DFT results

BaSeO3 (P21/m), holes / HSE06 + SOC / (PF/τ)_max (300 K) 11 ×10¹⁰ W/(m K² s) / (PF/τ)_max (600 K) 22 ×10¹⁰ W/(m K² s) / (PF/τ)_max (900 K) 29 ×10¹⁰ W/(m K² s)
monoclinic Na₂WF₇ (C2/c, monoclinic) / r²SCAN+U / cell volume per atom 13.1 Å^3/atom
monoclinic Ca₂Mn₂P₂N (C2/m, monoclinic) / DFT (r2SCAN) / average QTAIM atomic volume of Ca 13.2 Å³ / average QTAIM atomic volume of Mn 11.8 Å³ / average QTAIM atomic volume of P 27.0 Å³ / average QTAIM atomic volume of N 15.2 Å³
monoclinic Co₃NiB₄ (Pm, monoclinic) / DFT (r2SCAN) / calculated E_gap 0.00 eV
tetragonal Ca₆GaAl (I4/mmm, tetragonal) / DFT (r2SCAN) / size of the Al NMR quadrupolar coupling CQ 2.17 MHz / highest Al NQR frequency 0.652 MHz
triclinic Ba₉Ca₃La₄Fe₈O₃₀ (P1, triclinic) / r²SCAN+U shifted to the HSE06 gap / long-wavelength refractive index 2.01 / clamped-ion dielectric permittivity ε(∞) 4.03 / real refractive index (589 nm) 2.06 / long-wavelength birefringence 0.030 / birefringence Δn at 589 nm 0.035 / Abbe number 26
monoclinic Rb₃Tl₃CrCl₈ (C2/m, monoclinic) / r²SCAN+U+rVV10 / mean combined spin moment of each Cr atom and the polarization it induces 4 μB
orthorhombic CsCaZrF₇ (Cmcm, orthorhombic) / DFT (r2SCAN) / effective hole mass parallel to b 8.3 m0 / a-axis hole effective mass 15 m0
triclinic Co₄Mn₄Si₇PN₁₆ (P1, triclinic) / DFT (r2SCAN) / cell volume per atom 10.4 Å^3/atom
monoclinic Pd₂Au₃Sn₂ (C2/m, monoclinic) / WC / calculated E_gap 0.00 eV
orthorhombic Y₂Hf₅Ir₃ (Cmc2₁, orthorhombic) / DFT (r2SCAN) / cell volume per atom 21.5 Å^3/atom
tetragonal Ca₂AgGa₆Sn (P4̄m2, tetragonal) / DFT-PBEsol / a-axis length 4.322 Å / c lattice constant 10.96 Å
Gd4AsSe3 (R-3m) / DFT (r2SCAN) / heat of formation -2.00 eV per atom
rhombohedral AgSnTeSe (R3̄m, rhombohedral) / r²SCAN+rVV10 (remark: metallic, and in good metals electrons carry most of the heat) / bulk-to-shear modulus ratio 2.57 / longitudinal elastic wave velocity (vl) 2.97 km s⁻¹ / shear-wave speed cs 1.50 km s⁻¹ / vm 1.69 km s⁻¹ / Debye characteristic temperature 168 K / κL,min 0.37 W m-1 K-1
cubic ScRhCoIn (F4̄3m, cubic) / PBEsol+DMFT / maximum PM-phase persistent d-shell moment 0.213 μB / largest equal-time local magnetic moment of any d shell 1.444 μB / quasiparticle mass enhancement 1.322
Fe (110)/ThH2-type Pt₂Si (100) / r²SCAN+rVV10 / work of separation (WoS) 4.00 J/m^2 / adhesion energy Wad (capped at twice the metal's surface energy) 4.00 J/m^2 / θc 66 ° / interface distance d_int 2.03 Å